How well do first-principles methods describe Sr2MnO4 (I4/mmm)?

Lattice constant c. Calculations give 12.3 Å with DFT (LDA), 12.52 Å with DFT (r2SCAN), 12.43 Å with DFT (PBEsol) and 12.6 Å with DFT (PBE). In the lab it is 12.496 Å (β, K2NiF4 type, data taken at 300 and 4.2 K, neutron powder diffraction).

Lattice constant a. Calculations give 3.787 Å with DFT (r2SCAN), 3.752 Å with DFT (PBEsol), 3.812 Å with DFT (PBE) and 3.706 Å with DFT (LDA). Measurements give 3.787 Å (β, K2NiF4 type) and 3.79 Å (K2MgF4 type).

Néel temperature. Calculations give 69 K with r2SCAN+U fit to orders, Monte Carlo. In the lab it is 170 K (β, K2NiF4 type, approximate).